Calculated properties

Task: estimate the PET-OMat-S (machine-learned potential) result for trigonal TaVCN (#156).
Answer: unit cell volume (Z = 1) 40.48 Å³

Q: What does PET-MAD-S 1.6 (machine-learned potential) give for tetragonal AgSn2 (#139)?
A: The unit cell volume is 140.2 Å³ and the number of formula units Z is 2.

Task: estimate the r²SCAN result for rhombohedral SrHgC2O6 (#148).
Answer: cell volume (hexagonal axes, Z = 3) 402.2 Å³ and volume per atom 13.41 Å³

Q: What does PBEsol give for cubic BiAuF6 (#225)?
A: The cell volume (32 atoms) is 644.0 Å³.

Task: estimate the r²SCAN result for tetragonal Nb4Ir5Zn (#123).
Answer: cell volume V (10 atoms) 154.1 Å³

Q: What does r²SCAN give for monoclinic Ag2MgSiS4 (#7)?
A: The cell volume V is 346.7 Å³ and the number of atoms in the cell is 16.

Q: What does r²SCAN give for monoclinic ordered Rb0.5Cs0.5IO3 (#6)?
A: The volume of the conventional unit cell is 196.9 Å³ and the number of atoms in the cell is 10.

Q: What does EAM (force field) give for trigonal NiAgCu2 (#164)?
A: The unit cell volume is 53.44 Å³ and the number of formula units Z is 1.

Q: What does r²SCAN give for monoclinic Nb2FeCo (#12)?
A: The unit-cell volume is 578.4 Å³ and the number of formula units Z is 10.

Task: estimate the r²SCAN result for monoclinic La2AuGa (#11).
Answer: cell volume V 225.2 Å³ and number of atoms in the cell 8

Task: estimate the rev-vdW-DF2 result for monoclinic HfSn2Te6 (#12).
Answer: unit cell volume (18 atoms) 561.8 Å³

Q: What does MACE-MPA-0 (machine-learned potential) give for cubic K2CuSbCl6 (#225)?
A: The unit cell volume (40 atoms) is 1122 Å³ and the volume per atom is 28.05 Å³.